DFT results

formula; space group; case; method; remark; result
CmVO4; I41/amd, no. 141; -; r²SCAN+U; without scattering by spins; "lattice thermal conductivity along a at 600 K by the Boltzmann equation in r2SCAN+U 3.53 W/(m K); lattice thermal conductivity along b at 600 K by the Boltzmann equation in r2SCAN+U 3.53 W/(m K); lattice thermal conductivity along c at 600 K by the Boltzmann equation in r2SCAN+U 4.24 W/(m K); lattice thermal conductivity in its best direction at 600 K by the Boltzmann equation in r2SCAN+U 4.24 W/(m K); mean lattice thermal conductivity with one isotope of each element at 600 K by the Boltzmann equation in r2SCAN+U 3.77 W/(m K)"
BaLu2O4; Pnma, no. 62; neutral Lu vacancy (V_Lu), 4c site (0.07, 0.25, 0.39), under Lu-rich conditions; r2SCAN; -; unrelaxed formation energy 14.74 eV
Ca2PdIn; P4/mmm, no. 123; -; LDA; -; "density of states within about 0.2 eV of the Fermi level 0.473 states/eV per atom; mean Fermi velocity 6.532 10⁵ m/s"
Ho2O2Se; P-3m1, no. 164; -; r2SCAN; 4f levels left out; theoretical band gap 2.5 eV
Zr3Rh2IrZn3; P-62m, no. 189; -; r2SCAN; -; states at the Fermi level 0.69 per eV per atom
Sr14Sn3P12; R3, no. 146; -; HSE06; -; theoretical band gap 1.7 eV
LiScP2S6; P-31c, no. 163; -; HSE06; -; theoretical layer band gap 3.29 eV
Sn3Ge2Si7; P3m1; +2% biaxial strain in the (11-20) plane, other dimensions held; r²SCAN+SOC; doubtful: the gap is so narrow that the bands may be crossed or inverted; theoretical smallest direct gap 0.101 eV
Ac3PtO6; P2/m; -; HSE06; -; sizes of the largest moments within atomic spheres (Pt) 0.47 μB
Ga7BN8; Cm, no. 8; -; r2SCAN; -; "band edge's slope at 300 K (valence edge at a fixed lattice) 0.12 meV/K; band edge's zero point shift (valence edge at a fixed lattice) 118 meV; band edge's shift at 300 K (valence edge at a fixed lattice) 137 meV"
Ba2InPbP; P21/m, no. 11; -; r²SCAN+rVV10; -; "reflectance (450 nm) 36 %; reflectance (550 nm) 38 %; reflectance (633 nm) 42 %; reflectance (650 nm) 42 %"
cubic TaC(100) grown on rock-salt KH(100); -; -; r²SCAN+rVV10; -; "shortest distance across 1.92 Å; interface dipole 2.31 eV"
LiInPaBr6; P-31c, no. 163; -; r²SCAN+rVV10; -; electron effective mass 25.00 electron masses
Nb2ZnAl3; P63/mmc, no. 194; -; MS1; -; density of states within about 0.4 eV of the Fermi level 0.373 states/eV per atom
type-II clathrate Ge; -; H at an interstitial site (H_i), at the allowed chemical potentials that minimize its formation energy; r²SCAN with HSE06 band edges; further charges may be stable; "formation energy with Fermi level at valence band top (charge +1) 0.95 eV; formation energy with Fermi level at valence band top (charge 0) 2.31 eV; formation energy with Fermi level at valence band top (charge -1) 3.49 eV"
MgZr3N4; I4/mmm, no. 139; -; r2SCAN; metallic, and in good metals electrons carry most of the heat; "electronic thermal conductivity by Wiedemann Franz at 300 K 34 W/(m K); bulk over shear modulus 1.39; longitudinal sound speed 8.65 km/s; transverse sound speed 5.25 km/s; mean sound speed 5.80 km/s; Debye temperature 761 K; minimum lattice thermal conductivity 2.1 W/(m K)"
CsMg2GaSe4; I-42m, no. 121; -; HSE06; -; lowest optical phonon at the zone centre (negative if imaginary) 47.41 cm⁻¹
CaPb2Te3; Immm, no. 71; -; PET-OMat-S (machine-learned potential); -; formation energy -0.8 eV per atom
C2H7Cl2MnNO2; C2/c, no. 15; -; r²SCAN + spin-orbit coupling; -; "magnetic anisotropy constant 0.069 MJ/m³; magnetic anisotropy energy 0.072 meV per magnetic atom"
Cs2SnPbSe6; P1, no. 1; -1% equibiaxial strain in (001); PBEsol; -; "energy relative to the unstrained cell 0.460 meV/atom; mean in-plane stress, positive in tension -0.191 GPa"
La12Co6Ge; Im-3, no. 204; -; r²SCAN + spin-orbit coupling; -; "orbital moments (spins along b, Co) 0.038 μB; orbital moments (spins along a, La) -0.003 μB; orbital moments (spins along a, Co) 0.042 μB"
Na3PuHf2Te6; C2/m, no. 12; -; r²SCAN+rVV10; -; formation energy -1.1 eV per atom
La2Ir2Al; C2/c, no. 15; -; r2SCAN; -; formation energy -0.9 eV per atom
Ca2IrCu3Ga4; P-4m2, no. 115; -; r2SCAN; -; "colour CIELAB (L*) 86; colour CIELAB (a*) 2; colour CIELAB (b*) 8; colour CIELAB (C*) 8"